Computed values

HSE06 hybrid DFT predicts that Bi3InO6 (space group R-3) has a calculated bandgap energy of 3.38 eV.
r2SCAN meta-GGA predicts that Rb2Sn(PO4)2 (space group P-3, no. 147) has a cell volume per atom of 16.1 Å³ per atom.
r²SCAN with independent particles and HSE06's gap, at long wavelengths gives half-Heusler NbRuSb (space group F-43m) a zero-frequency birefringence at the independent-particle level of 0.000 and a long-wavelength refractive index (IPA) of 4.19.
r2SCAN meta-GGA gives Pd3Sn2Se2 (space group R-3m, no. 166) an unscreened Drude plasma energy of 2.91 eV, a smallest principal value of unscreened ħω_p of 2.70 eV, a lowest plasmon energy ħω_pl of 14.23 eV, a solar absorptance of an opaque sample of 46 %, a luminous transmittance of a 10 nm thick film of 26 % and a spectral width of the indefinite-permittivity range of 0.00 eV.